Computed values

NaZnP [P63/mmc] | DFT-r2SCAN | unit cell volume (6 atoms) 119.3 Å³
CaGaGeH [P3m1, trigonal] | DFT-PBEsol | unit cell volume (Z = 1) 67.84 Å³
La2Ti2HfZrPt4 [C222] | DFT-PBEsol | unit cell volume (20 atoms) 429.8 Å³ | volume per atom 21.49 Å³
Ge2Si [Pmn21, orthorhombic] | GFN1-xTB (tight binding) | unit cell volume (Z = 4) 282.4 Å³
Ta2IrAl3 [Cmcm] | DFT-r2SCAN | unit cell volume (24 atoms) 366.5 Å³ | volume per atom 15.27 Å³
NbVN2 [P3m1] | DFT-PBE | unit cell volume 47.78 Å³ | number of atoms in the cell 4
MgMnNi2N [P4/mmm] | SevenNet-0 (machine-learned potential) | unit cell volume 57.01 Å³ | number of formula units Z 1
ClBr [P21/c, monoclinic] | r²SCAN+D3(BJ) | unit cell volume 246.3 Å³ | number of formula units Z 4 | volume per atom 30.78 Å³
BaSrCeZrO6 [P-1, triclinic] | DFT-r2SCAN | unit cell volume 309.8 Å³ | number of atoms in the cell 20 | volume per atom 15.49 Å³
Zr2Ir2Zn [Immm] | DFT-r2SCAN | unit cell volume 178.8 Å³ | number of formula units Z 2
Hf4PbGe [I422, tetragonal] | MACE-MPA-0 (machine-learned potential) | unit cell volume (Z = 2) 254.3 Å³
Pd14GaSi [P4/mmm, tetragonal] | DFT-r2SCAN | unit cell volume (Z = 1) 234.4 Å³